| compound | symmetry | method | result |
|---|---|---|---|
| Pa-Os compound PaOs2 | Fd-3m | DFT (r2SCAN) | unit cell volume 430.8 Å³; number of atoms in the cell 24 |
| Cu-Au-Sn compound CuAuSn | R-3m | DFT (r2SCAN) | unit cell volume (hexagonal axes) 344.6 Å³; number of atoms in the cell 18 |
| AuAg2In | I4/mmm | DFT (r2SCAN) | unit cell volume (8 atoms) 146.9 Å³ |
| ZrS2 (zirconium sulfide) | R-3m | rev-vdW-DF2 | unit cell volume (hexagonal axes, Z = 3) 207.9 Å³ |
| Ge2BiInS5 | P3m1 | rev-vdW-DF2 | unit cell volume (9 atoms) 200.6 Å³; volume per atom 22.29 Å³ |
| SrNi5As3 | Cmcm | DFT (r2SCAN) | unit cell volume (36 atoms) 536.8 Å³ |
| Sc3RhGaAl2Sn2 | Amm2 | r²SCAN+rVV10 | unit cell volume (18 atoms) 346.1 Å³ |
| ZnCdSb2P2 | P1 | SG4 | unit cell volume 141.9 Å³; number of formula units Z 1; volume per atom 23.65 Å³ |
| Ca4S3 | Pm-3m | vdW-DF3-opt2 | unit cell volume (7 atoms) 178.0 Å³ |
| RbSrCl3 | R-3 | PET-OMat-S (machine-learned potential) | unit cell volume (hexagonal axes, Z = 6) 1124 Å³ |
| alpha-Sn | Fd-3m | SevenNet-0 (machine-learned potential) | unit cell volume 293.1 Å³; number of atoms in the cell 8; volume per atom 36.64 Å³ |
| Hg2AuSbF6 | R3 | DFT (r2SCAN) | unit cell volume (hexagonal axes, Z = 3) 471.3 Å³; volume per atom 15.71 Å³ |
| InGa3Sb3As | Pmm2 | SOGGA | unit cell volume 224.5 Å³; number of atoms in the cell 8; volume per atom 28.06 Å³ |
| PbSi2N4 | I-42d | MACE-MPA-0 (machine-learned potential) | unit cell volume 340.6 Å³; number of atoms in the cell 28 |
| MoH (molybdenum hydride) | P42/mmc | DFT (r2SCAN) | unit cell volume (Z = 2) 37.64 Å³ |
| RbNiRhS3 (rubidium nickel rhodium sulfide) | P21/m | DFT (r2SCAN) | unit cell volume (Z = 2) 253.6 Å³ |
| Si2SeCTe5 | P3m1 | rev-vdW-DF2 | unit cell volume (Z = 1) 221.0 Å³ |
| TlAc2I2 (thallium actinium iodide) | P-3m1 | rev-vdW-DF2 | unit cell volume 212.8 Å³; number of atoms in the cell 5 |
| NiPt3Se8 (nickel platinum selenide) | R-3m | r²SCAN+rVV10 | unit cell volume (hexagonal axes) 786.2 Å³; number of atoms in the cell 36; volume per atom 21.84 Å³ |
| Na2Fe3O5 (sodium iron oxide) | P-3m1 | r²SCAN+U | unit cell volume 216.6 Å³; number of atoms in the cell 20 |
| Mg3ZnHg2S4Se2 | P1 | PET-OMAD-S (machine-learned potential) | unit cell volume (Z = 1) 285.9 Å³ |
| Hf-Be-Bi compound HfBeBi | Cmcm | r²SCAN+rVV10 | unit cell volume (Z = 4) 249.5 Å³; volume per atom 20.79 Å³ |
| Ta-Nb-Mo-Al compound TaNb3Mo3Al | R3 | MACE-MPA-0 (machine-learned potential) | unit cell volume (hexagonal axes, 24 atoms) 407.9 Å³ |
| V-Cr-Fe compound V6CrFe | C2/m | DFT (r2SCAN) | unit cell volume (16 atoms) 205.1 Å³; volume per atom 12.82 Å³ |